RuRhNiCu intermetallic (Cmm2) by HSE06 hybrid DFT → conventional cell volume (Z = 2) 101.4 Å³
cadmium zinc selenide (CdZnSe2) (R3m) by DFT (PBEsol) → cell volume V (hexagonal axes) 302.0 Å³, number of formula units Z 3